First-principles data

Calculations on Ge4Ru3W (R3, #146) with hybrid DFT (HSE06) (remark: without LO-TO splitting) yield a highest optical phonon frequency at Γ of 303 cm⁻¹.
Calculations on O12Sc4Ti3 (P-1, #2) with DFT (r2SCAN) yield a crystal density of 4.20 g/cc and an E_coh per atom of 6.98 eV atom⁻¹.
Calculations on Al9MgPd3 (C2/m, #12) with DFT (r2SCAN) yield a plasma energy ħω_p of 4.15 eV, a √⟨v_F²⟩ of 6.63 ×10⁵ m/s, a product of resistivity and mean free path of 20.4 ×10⁻¹⁶ Ω m², a lowest free-carrier plasma energy of 3.79 eV, a maximum plasma energy ħω_p of 4.40 eV and a resistivity–mean free path product along the best axis of 18.5 ×10⁻¹⁶ Ω m².
Calculations on Ba2Pd12Si7 (P-6) with DFT (r2SCAN) yield an average QTAIM atomic volume of Ba of 22.3 Å3, an average QTAIM atomic volume of Pd of 17.7 Å3 and an average QTAIM atomic volume of Si of 13.3 Å3.
Calculations on Pd2Se3 (Cmcm) with r2SCAN+rVV10 yield a high-frequency edge of the phonon DOS of 264 cm⁻¹, a first moment of the normalized phonon density of states of 154 cm⁻¹, a Debye temperature from the mean lattice vibrational frequency of 295 K, a largest phonon DOS gap of 6 cm⁻¹, a zero-point vibrational energy of 28.6 meV atom⁻¹ and a heat capacity per unit mass at constant volume and 298 K of 0.263 J/(g K).
With hybrid DFT (HSE06), we obtain for BaPdSrZn (R3m, #160) (on the lattice of BaSrPdAl) a calculated band-gap energy of 0.00 eV.
With r2SCAN+rVV10, we obtain for MnRbTe2 (I-4m2, #119) an ε2 at 3 eV excluding the intraband (Drude) term of 2.8 and an ε2 at 5 eV excluding the intraband (Drude) term of 6.2.
With r2SCAN+rVV10, we obtain for AgCl4CsRb (Cmcm, #63) a mean atomic volume of 30.2 Å³/atom.
Calculations on Mg3Nb6O11 (P-3m1, #164) with DFT (r2SCAN) yield a F_vib(50 K) of 69 meV atom⁻¹, a F_vib(100 K) of 68 meV atom⁻¹, a F_vib(200 K) of 62 meV atom⁻¹, a F_vib(298 K) of 49 meV atom⁻¹, a F_vib(600 K) of -27 meV atom⁻¹ and a F_vib(1000 K) of -184 meV atom⁻¹.
Calculations on NbSi6V2 (C222, #21) with SOGGA (remark: doubtful: it includes the strain energy of another functional's geometry) yield a formation energy per atom of -0.70 eV atom⁻¹.
With DFT (r2SCAN), we obtain for InRh2Y (P4/mmm, #123) a worst-axis resistivity scaling figure of merit ρ0 × λ of 51.5 ×10⁻¹⁶ Ω m².
Calculations on AgMo6Se8 (R-3) with PBEsol+DMFT at 600 K with a fixed double counting yield a magnetic-ion character at the poorer band edge in DMFT, set to 0 if gapless or if a wide band determines the gap of 0.00 %.
With DFT (r2SCAN), we obtain for Cs3F3Mo2O6 (P63/mmc, #194) a hole Fröhlich coupling constant of 14.8 and an averaged LO-phonon energy ELO of 25 meV.
With DFT (r2SCAN), we obtain for HfO6Sr4 (R-3c, #167) an rms vibrational amplitude of strontium along a single axis at T = 0 K of 0.041 Å, an rms vibrational amplitude of hafnium along a single axis at T = 0 K of 0.028 Å and an rms vibrational amplitude of oxygen along a single axis at T = 0 K of 0.060 Å.
Calculations on CdKLiO2 (P3m1, #156) with optB86b-vdW yield a hole effective mass mh* harmonically averaged over directions of 0.991 m0.
Calculations on Y6AgGa2 (Immm) with DFT (r2SCAN) yield an average QTAIM atomic volume of Y of 22.6 Å3, an average QTAIM atomic volume of Ag of 43.8 Å3 and an average QTAIM atomic volume of Ga of 32.2 Å3.